amorphous Si66Mg34 oxide; r2SCAN+rVV10 (remark: a learned potential made the glass); Cahill-Pohl minimum thermal conductivity at 300 K: 1.2 W/(m K); Cahill-Pohl minimum thermal conductivity at high temperature: 1.4 W/(m K); longitudinal speed of sound: 6.32 km/s; transverse speed of sound: 3.65 km/s
amorphous Sn75In16Zn9 oxide; r2SCAN+rVV10 (remark: a learned potential made the glass); Cahill-Pohl minimum thermal conductivity at 300 K: 0.97 W/(m K); Cahill-Pohl minimum thermal conductivity at high temperature: 1.1 W/(m K); longitudinal speed of sound: 5.23 km/s; transverse speed of sound: 2.73 km/s
a-As35Ge15Se50; r2SCAN+rVV10 (remark: a learned potential made the glass; its conductivities tend to be high); Cahill-Pohl minimum thermal conductivity at 300 K: 0.29 W/(m K); Cahill-Pohl minimum thermal conductivity at high temperature: 0.29 W/(m K); longitudinal speed of sound: 2.38 km/s; transverse speed of sound: 1.30 km/s
amorphous Hf41Zr32Al27 oxide; r2SCAN+rVV10 (remark: a learned potential made the glass); Cahill-Pohl minimum thermal conductivity at 300 K: 1.1 W/(m K); Cahill-Pohl minimum thermal conductivity at high temperature: 1.2 W/(m K); longitudinal speed of sound: 5.51 km/s; transverse speed of sound: 2.90 km/s